First-principles data

Calculations on Li3Sc3ZrSe8 in R-3m with r²SCAN yield a rms displacement along one axis at 0 K (Li) of 0.115 Å, a rms displacement along one axis at 0 K (Sc) of 0.049 Å, a rms displacement along one axis at 0 K (Zr) of 0.042 Å and a rms displacement along one axis at 0 K (Se) of 0.042 Å. With PBEsol, we obtain for Ti2ScN in P63/mmc (with the lattice vectors of Zr2ScN) a spin polarisation near the Fermi level of -2.00 % and a largest spin moment on one atom of 0.324 μB. Calculations on Ba2Mg3Ga2 in C2/m with r²SCAN yield a net magnetic moment of 0.06 μB/atom. Calculations on a neutral carbon-site vacancy (next to 3 Ta and 3 Ti) in VTiTaC3 in P3m1 (24-atom simulation cell, with respect to the elemental phases) with r²SCAN yield a formation energy of 1.15 eV. Calculations on CsRb2AsF6 in P21/c with r²SCAN yield a formation energy of -2.64 eV/atom. With r2SCAN+rVV10, we obtain for amorphous Al60La33Mg7 oxynitride with 21% N (remark: a learned potential made the glass) a harmonic heat capacity (100 K) of 0.189 J/(g K), a harmonic heat capacity (150 K) of 0.291 J/(g K), a harmonic heat capacity (200 K) of 0.375 J/(g K), a harmonic heat capacity (250 K) of 0.441 J/(g K), a harmonic heat capacity (300 K) of 0.491 J/(g K) and a harmonic heat capacity (400 K) of 0.558 J/(g K). Calculations on BaLaMn2S5 in P4/mmm with r²SCAN yield a calculated band gap of 0.00 eV. With r²SCAN, we obtain for a silicon atom occupying an aluminum lattice site neighboring a hydrogen interstitial defect in α-alumina a metastable transition level above valence band (+2/+1) of 4.70 eV and a metastable transition level above valence band (+1/0) of 3.61 eV.